Calculated properties

PET-OMat, harmonic, on a structure that the potential relaxed and DFT didn't run on orthorhombic InAg₂SbO₆ (Pnnn) finished: ratio of the lowest phonon gap's upper edge to its lower (1 if there is no gap) by a learned potential = 1.02, zero-point energy by a learned potential = 53.0 meV per atom, vibrational entropy at 298 K by a learned potential = 253 J/(mol K)
PBEsol+DMFT run on hexagonal vanadium(IV) telluride (VTe2) (P6̄m2) finished: electronic heat capacity coefficient γ = 20.847 mJ/(mol K²)
r2SCAN run on tetragonal In₄PtPd₃Sr₂ (P4̄m2) finished: energy above hull = 42 meV/atom, cohesive energy = 3.83 eV/atom, states at Fermi level = 0.47 per eV per atom, unenhanced Sommerfeld coefficient = 11.1 mJ/(mol K²), density = 8.12 g/cm³, formation energy with spin-orbit coupling = -0.699 eV/atom
r2SCAN run on orthorhombic Au₅Pd₆Sb (Immm) finished: energy above hull = 0.0 meV/atom, cohesive energy = 3.90 eV/atom, states at Fermi level = 0.27 per eV per atom, unenhanced Sommerfeld coefficient = 7.7 mJ/(mol K²), density = 14.64 g/cm³, formation energy with spin-orbit coupling = -0.216 eV/atom
r2SCAN run on tetragonal ZnIr₅Sc₂Si₂ (P4/mbm) finished: energy above hull = 6 meV/atom, cohesive energy = 6.34 eV/atom, states at Fermi level = 0.24 per eV per atom, unenhanced Sommerfeld coefficient = 5.6 mJ/(mol K²), density = 12.96 g/cm³, formation energy with spin-orbit coupling = -0.875 eV/atom
r2SCAN run on NaZnSiO3(OH) (P212121) finished: vibrational entropy (50 K) = 9.6 J/(mol K), vibrational entropy (100 K) = 38.4 J/(mol K), vibrational entropy (200 K) = 95.2 J/(mol K), vibrational entropy (298 K) = 141.6 J/(mol K), vibrational entropy (600 K) = 246.4 J/(mol K), vibrational entropy (1000 K) = 336.0 J/(mol K)
LDA run on MgSc3C (Pm-3m) finished: lowest optical phonon at the zone centre (negative if imaginary) = 178.9 cm⁻¹, mean linear thermal expansion coefficient at 300 K = 7.316 10⁻⁶/K, mean Grüneisen parameter at 300 K = 1.007, heat capacity at constant pressure at 300 K = 114.70 J/(mol K), entropy at 298.15 K = 129.35 J/(mol K)
r2SCAN run on monoclinic Sc₆Ge₂As₃Te (C2/m) finished: energy above hull = 78 meV/atom, cohesive energy = 4.84 eV/atom, states at Fermi level = 0.29 per eV per atom, unenhanced Sommerfeld coefficient = 8.3 mJ/(mol K²), density = 4.94 g/cm³, formation energy with spin-orbit coupling = -1.273 eV/atom
PBEsol+DMFT run on IrNiAg3Ru2 (Cm) finished: electronic heat capacity coefficient γ = 38.598 mJ/(mol K²)
PBEsol+DMFT run on trigonal VHf₂S₅Te (P3m1) finished: electronic heat capacity coefficient γ = 59.418 mJ/(mol K²)
r2SCAN+rVV10 run on 4Ha-niobium(IV) selenide (NbSe2) finished: vibrational entropy (50 K) = 8.7 J/(mol K), vibrational entropy (100 K) = 31.2 J/(mol K), vibrational entropy (200 K) = 71.1 J/(mol K), vibrational entropy (298 K) = 98.4 J/(mol K), vibrational entropy (600 K) = 148.8 J/(mol K), vibrational entropy (1000 K) = 186.6 J/(mol K) [observed: NbSe2 (P63/mmc): standard entropy 103.5 J/(mol K) (298.15 K)]
r2SCAN run on NaLuP2S6 (P-1) finished: isochoric heat capacity (50 K) = 61 J/(mol K), isochoric heat capacity (100 K) = 125 J/(mol K), isochoric heat capacity (200 K) = 187 J/(mol K), isochoric heat capacity (298 K) = 214 J/(mol K), isochoric heat capacity (600 K) = 239 J/(mol K), isochoric heat capacity (1000 K) = 245 J/(mol K)